{"formula": "platinum nickel germanide (PtNiGe2)", "sg": "Pmc2_1", "case": "(010) facet, 12.1 Å slab", "xc": "r²SCAN", "N(E) within ~0.2 eV of EF [states/eV per atom]": 0.534}
{"formula": "L10 AuCu", "sg": "P4/mmm", "xc": "r²SCAN", "N(E) within ~0.2 eV of EF [states/eV per atom]": 0.281}
{"formula": "PbGaGeH", "sg": "P3m1", "xc": "LDA", "N(E) within ~0.2 eV of EF [states/eV per atom]": 0.147}
{"formula": "HfZrCO", "sg": "P3m1", "xc": "PBEsol", "N(E) within ~0.2 eV of EF [states/eV per atom]": 0.241, "⟨vF⟩ [10⁵ m/s]": 4.205, "shear modulus (VRH average) [GPa]": 129.7, "Hill Young's modulus EH [GPa]": 324.8, "single-crystal elastic constant C11 [GPa]": 440.3, "single-crystal elastic constant C12 [GPa]": 116.7}
{"formula": "tin arsenide (SnAs)", "sg": "Fm-3m", "case": "keeping the SnTe lattice", "xc": "LDA", "N(E) within ~0.2 eV of EF [states/eV per atom]": 0.528, "⟨vF⟩ [10⁵ m/s]": 10.66}
{"formula": "α-Sn", "sg": "Fd-3m", "case": "-0.8% uniaxial strain along [110]", "xc": "r²SCAN", "N(E) within ~0.2 eV of EF [states/eV per atom]": 0.030, "strain energy per atom [meV atom⁻¹]": 0.469, "uniaxial stress (+ tensile, − compressive) [GPa]": -0.524}
{"formula": "TiAl3-type TaGa3", "xc": "r²SCAN", "N(E) within ~0.2 eV of EF [states/eV per atom]": 0.158}
{"formula": "rock-salt NbC", "sg": "Fm-3m", "case": "biaxially strained by +3% in the (001) plane", "xc": "PBE", "N(E) within ~0.2 eV of EF [states/eV per atom]": 0.396, "⟨vF⟩ [10⁵ m/s]": 7.643, "direction-averaged Drude plasma frequency [eV]": 7.174, "bare in-plane plasma frequency ωp,ab [eV]": 7.096, "Drude ħω_p (c-axis component) [eV]": 7.328, "⟨ρλ⟩ (orientational average) [10⁻¹⁶ Ω m²]": 7.407}